[HISS+SOC] CH₃F (P2₁/c, No. 14): electron effective mass = 1.02 m_e
[r2SCAN] Ga₄SiO₈ (C2/m, No. 12): density = 5.32 g/cm³, energy above competing phases = 65 meV/atom, cohesive energy = 5.22 eV/atom
[r2SCAN] Co₂IrNi (F222, No. 22): volume = 12 Å³/atom
[HSE06] MnCaF₆ (C2/m, No. 12): sizes of the largest moments within atomic spheres (Mn) = 2.52 μB
[r2SCAN+rVV10 shifted to the HSE06 gap] PdLa₆Cl₁₁ (C2/m, No. 12): refractive index at long wavelengths = 3.07, electronic permittivity = 9.45, refractive index at 589 nm = 1.67, birefringence at long wavelengths = 0.881, birefringence at 589 nm = 0.553, onset of direct absorption at 1 per μm = 0.53 eV
[r2SCAN] Co₂CaSbN (Cmcm, No. 63): states at the Fermi level = 0.23 per eV per atom
[r2SCAN] Sr2Pd6GaSn (C2/m): wavelength (dip in reflectance) = 720 nm, reflectance (dip in reflectance) = 48 %
[r2SCAN] Co₄Ba₂Ge₃As (Amm2, No. 38): quadrupole coupling size (As) = 27.5 MHz, highest NQR line (As) = 13.8 MHz
[r2SCAN + spin-orbit coupling] AgAs2 (P21/c), holes (remark: The undoped crystal's own electrons and holes change the coefficient by 10 μV/K or more up to 10¹⁸ per cm³ at 600 K and up to 10¹⁹ at 900 K, and the second set's often at heavier doping and lower temperature too. Those values, of which some even have their sign reversed, hang on the gap, and on giving electrons and holes the same relaxation time. r2SCAN usually makes a gap too narrow. HSE06 gives these bands a gap of 0.95 eV): highest power factor over relaxation time (300 K) = 19 ×10¹⁰ W/(m K² s), highest power factor over relaxation time (600 K) = 47 ×10¹⁰ W/(m K² s), highest power factor over relaxation time (900 K) = 66 ×10¹⁰ W/(m K² s)
[r2SCAN + spin-orbit coupling] O3-ScNaO₂, conduction-band electrons: Seebeck coefficient at 600 K (doping 1e+18 per cm³) = -717 μV/K, Seebeck coefficient at 600 K (doping 1e+19 per cm³) = -519 μV/K, Seebeck coefficient at 600 K (doping 1e+20 per cm³) = -323 μV/K, Seebeck coefficient at 600 K (doping 1e+21 per cm³) = -146 μV/K
[r2SCAN] Cd₇V₅Nb₂ (P4/mmm, No. 123): volume = 18 Å³/atom
[r2SCAN] BiIn₄Au₃Ba₂ (P-4m2, No. 115): absorption of a small sphere in water (400 to 700 nm) = 18 μm²/μm³, absorption of a small sphere in water (700 to 1350 nm) = 5.3 μm²/μm³
[r2SCAN] YScMo2 (P4mm): permittivity at 633 nm (ε1) = 0.36, permittivity at 633 nm (ε2) = 19
[r2SCAN] Al₅Ru₆Zr (Immm, No. 71): calculated band gap = 0.0 eV
[r2SCAN+rVV10 with HSE06 band edges] Sr3Te2S (I4/mmm), Te vacancy (remark: further charges may be stable): transition level above valence band (+2/+1) = 0.92 eV, transition level below conduction band (+2/+1) = 1.58 eV, transition level above valence band (+1/0) = 2.05 eV, transition level below conduction band (+1/0) = 0.45 eV
[r2SCAN+rVV10] CuC₄N₁₀H₁₀Cl₂ (P-1, No. 2): site moments (Cu) = 0.62 μB, site moments (Cl) = 0.10 μB